With PBEsol, we obtain for K2SBr6 in Fm-3m a unit cell volume (Z = 4) of 1056 Å³ and a volume per atom of 29.33 Å³. With r2SCAN, we obtain for IrNiTb2 in P2_1/m, no. 11 a unit cell volume of 165.8 Å³ and a number of atoms in the cell of 8. With r2SCAN+D3(BJ), we obtain for C4H16Cl4FeN2 in P2_1/c, no. 14 a unit cell volume of 1203 Å³ and a number of atoms in the cell of 108. Calculations on Co2Ge2Ni in P4/mbm, no. 127 with PET-OMat-S (machine-learned potential) yield a unit cell volume (10 atoms) of 123.6 Å³.